DFT results

compound  space group  theory  calculated electronic band gap [eV]
CuInSn  P63mc  HISS  0.00